1. C7H8N2O3S (P-1): DFT-HSE06 theoretical lowest direct bandgap 3.58 eV, theoretical energy gap including spin-orbit interaction 3.33 eV
2. CaIrGa3 (I4mm): DFT-r2SCAN worst-axis ρ_0λ 13.6 ×10⁻¹⁶ Ω m²